Computed values

With strained cells' levels (r²SCAN, without spin-orbit coupling), we obtain for Ag2CdSiTe4 (I-42m) a holes' deformation potential of 2.5 eV.
Calculations on K₂PdSe₂ (Immm) with strained cells' levels (r²SCAN, without spin-orbit coupling) yield a holes' deformation potential of 1.0 eV.
Calculations on MgZnS2 (P-4m2) with strained cells' levels (r²SCAN, without spin-orbit coupling) yield a holes' deformation potential of 1.9 eV.
With strained cells' levels (r²SCAN, without spin-orbit coupling), we obtain for AlAsSeZn (R3m) a holes' deformation potential of 2.8 eV.
With strained cells' levels (r²SCAN, without spin-orbit coupling), we obtain for SiC (P-3m1) (temperature: 900, bands: hse06, carriers: holes, doping: 19) a holes' deformation potential of 4.2 eV.
With strained cells' levels (r²SCAN, without spin-orbit coupling), we obtain for GaInO₄Zn (R3m) a holes' deformation potential of 1.9 eV.
With strained cells' levels (r²SCAN, without spin-orbit coupling), we obtain for ordered Mg₀.₂Zn₀.₈O (P3m1) a holes' deformation potential of 2.0 eV.